## palladium thallium boride Pd6Tl2B (Fm-3m, no. 225)
r2SCAN results
total magnetization per formula unit: 0.00 μ_B

## Mg-Mn-Rh-Pt compound MgMnRhPt (F-43m, no. 216)
r2SCAN results
total magnetic moment: 4.6 μB per formula unit

## barium beryllium germanide BaBeGe (P63/mmc, no. 194)
PBEsol results
total spin moment: 0.00 μB/formula unit

## Ti2FePtCo2Al2 (P-4m2)
MS-B86bl results
remark: another spin order may be lower
net magnetic moment: 2.0 μB/formula unit